First-principles data

Task: estimate the r2SCAN meta-GGA result for As2 Be1 Ge2 P2 Zn1 [P1].
Answer: conventional cell volume (Z = 1) 158.8 Å³ and volume per atom 19.84 Å³

Task: estimate the PET-MAD-S 1.6 (machine-learned potential) result for WMo2 [Fmmm].
Answer: unit cell volume 190.5 Å³, number of formula units Z 4 and volume per atom 15.87 Å³

Q: What does PET-MAD-S 1.6 (machine-learned potential) give for Co2 In1 Sb1 [P21]?
A: The cell volume is 122.5 Å³ and the number of formula units Z is 2.

Task: estimate the PBE+D3(BJ) result for Bi1 In2 Sb1 Te6 [R3m].
Answer: cell volume (hexagonal axes, 30 atoms) 942.9 Å³

Task: estimate the rev-vdW-DF2 result for CeYAl4 [F-43m].
Answer: unit cell volume (Z = 4) 494.6 Å³

Q: What does r2SCAN+rVV10 give for NiSc7Br12 [R-3]?
A: The volume of the unit cell (hexagonal axes) is 1552 Å³ and the number of formula units Z is 3.

Task: estimate the r2SCAN+rVV10 result for Cd3 Hg1 S4 [C2/m].
Answer: cell volume (16 atoms) 377.4 Å³ and volume per atom 23.59 Å³

Task: estimate the r2SCAN meta-GGA result for B4 Co1 Sc1 [Pbam].
Answer: volume of the conventional unit cell 205.4 Å³, number of formula units Z 4 and volume per atom 8.560 Å³

Q: What does DFT (PBEsol) give for Fe3 Rh1 [Pmmn] (remark: doubtful)?
A: The cell volume V (8 atoms) is 88.82 Å³.

Q: What does r2SCAN+rVV10 give for Au12 Br2 S5 [I-42m]?
A: The volume of the unit cell (Z = 2) is 923.8 Å³.

Task: estimate the DFT (PBEsol) result for Hg1 Mg4 Se1 Te4 [Imm2].
Answer: unit-cell volume (20 atoms) 643.7 Å³

Task: estimate the r2SCAN meta-GGA result for Ge4 W3 [I4/mmm].
Answer: volume of the unit cell (14 atoms) 211.8 Å³